{"formula": "MgAgZn2", "sg": "I4/mmm", "xc": "PET-MAD-S 1.6 (machine-learned potential)", "minimum optical phonon frequency ω_min at the Γ point (imaginary modes negative) [cm^-1]": 113.5}
{"formula": "MgCu2SnOSe3", "sg": "Cm", "xc": "LDA+U", "remark": "doubtful: the gap is so narrow that the bands may be crossed or inverted", "calculated smallest direct gap [eV]": 0.280}
{"formula": "trigonal ZnScCsF6", "sg": "No. 149", "xc": "r2SCAN", "ΔEf [eV atom⁻¹]": -3.44}
{"formula": "Ge_Si at the ScSi(010)/Si(001) interface", "case": "at a coverage of 0.42 × 10¹⁴ atoms cm⁻²", "xc": "r2SCAN", "remark": "the Fermi level reaches a band edge; an idealized interface; this method failed its lab check", "change in n-type Schottky barrier height (doped − undoped) [eV]": 0.00}
{"formula": "Ta5VC3", "sg": "P3m1", "case": "neutral V-on-Ta antisite (site 3 of 5), 36-atom cell, from the pure elements", "xc": "r2SCAN", "defect formation enthalpy ΔHf [eV]": 0.42}
{"formula": "monoclinic Sn2BeF6", "sg": "No. 15", "xc": "HSE06", "calculated band gap [eV]": 5.25}
{"formula": "monoclinic CdCu2SiSeS3", "sg": "No. 8", "xc": "r2SCAN shifted to the HSE06 gap", "calculated optical absorption onset relative to Eg [eV]": 0.08, "direct absorption onset at α = 10 μm⁻¹ [eV]": 3.37, "direct absorption coefficient at 589 nm [per μm]": 0.34, "maximum theoretical PV efficiency for a 0.5-micrometer-thick absorber (direct absorption only) [%]": 18.2}
{"formula": "rhombohedral carbonyl sulfide", "sg": "No. 160", "xc": "rVV10", "bulk elastic modulus [GPa]": 9}
{"formula": "tetragonal carbon diselenide", "sg": "No. 136", "xc": "rev-vdW-DF2", "electron effective mass m* [m_e]": 1.24}
{"formula": "AgAu6Zn6", "sg": "P6/mmm", "xc": "r2SCAN", "⟨V_Bader⟩(Ag) [Å³]": 17.6, "⟨V_Bader⟩(Au) [Å³]": 20.6, "⟨V_Bader⟩(Zn) [Å³]": 11.6}
{"formula": "triclinic AlH5C6OCl2", "sg": "No. 2", "xc": "r2SCAN+rVV10", "elastic tensor component C44 [GPa]": 9.7, "elastic tensor component C55 [GPa]": 2.7, "elastic tensor component C66 [GPa]": 5.0, "elastic tensor component C14 [GPa]": -1.3, "elastic tensor component C15 [GPa]": 0.1, "elastic tensor component C16 [GPa]": 0.1}
{"formula": "monoclinic Cu2Y4S", "sg": "No. 12", "xc": "r2SCAN", "nearest-neighbour Cu–Cu distance [Å]": 2.62, "NN Y–S separation [Å]": 2.70}
{"formula": "SrMgZn3O5", "sg": "Cm", "xc": "r2SCAN", "average bond length from Mg to its 5 closest atoms [Å]": 2.143, "average bond length from Zn to its 5 closest atoms [Å]": 2.120}
{"formula": "amorphous C54H46 at 1.783 g/cm³", "xc": "r2SCAN+rVV10", "remark": "a learned potential made the glass", "minimum thermal conductivity κ_min at 300 K from the Cahill model [W/(m K)]": 1.9, "high-temperature limit of the Cahill-Pohl minimum thermal conductivity [W/(m K)]": 3.0, "longitudinal sound velocity vl [km s⁻¹]": 9.02, "transverse sound speed cT [km s⁻¹]": 4.71}
{"formula": "orthorhombic PtIrRhV", "sg": "No. 47", "xc": "r2SCAN", "⟨V_Bader⟩(V) [Å³]": 8.9, "⟨V_Bader⟩(Rh) [Å³]": 14.2, "⟨V_Bader⟩(Ir) [Å³]": 16.4, "⟨V_Bader⟩(Pt) [Å³]": 16.4}
{"formula": "cubic HfSTe", "sg": "No. 216", "xc": "PBEsol", "GH [GPa]": 19.33, "VRH-averaged elastic modulus E [GPa]": 49.79, "elastic modulus C11 [GPa]": 61.51, "elastic modulus C12 [GPa]": 27.84, "elastic modulus C44 [GPa]": 21.21, "VRH Poisson's ratio": 0.288}